Computed values

formula & space group & theory & result \\
\hline
Be2MgS3 & #9 & MS-PBEl & unit cell volume 410.9 Å³; number of atoms in the cell 24 \\
NbS2 & #194 & r2SCAN+D3(BJ) & unit cell volume (Z = 4) 229.0 Å³ \\
Ni2SnYb & #225 & r2SCAN & volume of the conventional unit cell (16 atoms) 260.8 Å³ \\
AlGe3O8 & #71 & r2SCAN & conventional cell volume (24 atoms) 223.4 Å³ \\